DFT results

r²SCAN predicts that Sr2Ru4SiGe3 [Amm2] has an average distance between Si and its 4 nearest neighbours of 2.344 Å.